Simulation summary

MgZn5S6 [C222], ε_[001] = -1%, uniaxial / evGW0@PBEsol / calculated E_g (direct): 3.720 eV / median photon energy of the optical transitions: 7.834 eV